Ca24CuMg7O32 (space group Fmmm) by r2SCAN0 (remark: the magnetic order is undecided) => net magnetic moment 1.00 μB per formula unit
In2NbMoS4 (space group Pmm2) by rev-vdW-DF2 => total spin moment 0.00 μB per formula unit